DFT results

CaLaCuSe3 (space group Cmcm) by r2SCAN+SOC => valence-band split-off energy 0.15 eV, magnitude of the valence-band spin splitting 0.00 meV, linear-in-k valence-band spin-splitting parameter 0.00 eV Å, spin splitting of the conduction band 0.00 meV, spin-splitting coefficient α for conduction electrons 0.00 eV Å
F₆GaK₂Li (space group Fm3̄m) by r2SCAN+SOC => valence-band split-off energy 0.033 eV, magnitude of the valence-band spin splitting 0.00 meV, linear-in-k valence-band spin-splitting parameter 0.00 eV Å, spin splitting of the conduction band 0.00 meV, spin-splitting coefficient α for conduction electrons 0.00 eV Å
Li₂Sc₂Se₆Zr (space group C2/m) by r2SCAN+SOC => valence-band split-off energy 0.44 eV, magnitude of the valence-band spin splitting 0.00 meV, linear-in-k valence-band spin-splitting parameter 0.00 eV Å, spin splitting of the conduction band 0.00 meV, spin-splitting coefficient α for conduction electrons 0.00 eV Å
ordered LiIn₀.₅Ga₀.₅Te₂ (space group I4̄) by r2SCAN+SOC => valence-band split-off energy 0.85 eV, magnitude of the valence-band spin splitting 0.00 meV, linear-in-k valence-band spin-splitting parameter 0.16 eV Å, spin splitting of the conduction band 38 meV, spin-splitting coefficient α for conduction electrons 0.63 eV Å